According to rev-vdW-DF2, TlOH in P-3m1, no. 164 has a unit cell volume of 107.6 Å³ and a number of formula units Z of 2.